formula & symmetry & functional & lowest empty 4f level in r2SCAN+U [eV] & position of the highest occupied 4f level (r2SCAN+U) [eV] \\
\hline
CaEu$_{4}$O$_{5}$ & No. 87 & r2SCAN+U, with Eu²⁺ and U = 5 eV & 12.5 & 2.3 \\